{"formula": "Ga3Mg2Mn", "sg": "No. 63", "xc": "r2SCAN, with faces that a learned potential relaxed and DFT didn't", "5 nm particle formation energy from slabs optimized with a machine learning potential rather than DFT [eV per atom]": -0.063}
{"formula": "CsHf12Sb4Te4", "sg": "No. 65", "xc": "r2SCAN+rVV10, with faces that a learned potential relaxed and DFT didn't", "5 nm particle formation energy from slabs optimized with a machine learning potential rather than DFT [eV per atom]": -0.416}